Co4Ni15Pd (space group P4/mmm) | r2SCAN | m(Pd): 0.24 μ_B